Calculated properties

r2SCAN+rVV10 predicts that glassy Si0.51Ca0.49OxNy (N/(N+O) = 0.34) (remark: a learned potential made the glass) has a mass density of 2.901 g/cm3, a tensile modulus of 97.108 GPa, a mean cation coordination number of 5.008, a mean nearest-neighbour bond distance of 2.120 Å and a formation energy of -2.543 eV atom⁻¹.
r2SCAN+rVV10 gives Hf5O2S8 (C2/m, monoclinic) a ρ of 6.39 g/cm3 and a cohesive energy of 6.43 eV atom⁻¹.